With PBEsol, we obtain for MgIrSb (No. 216) a unit cell volume (12 atoms) of 238.5 Å³.